Simulation summary

tetragonal CsKMnF2Cl4 [I-4m2, tetragonal] | rMS-RPBEl (remark: another spin order may be lower) | magnetic moment per formula unit 3.00 μB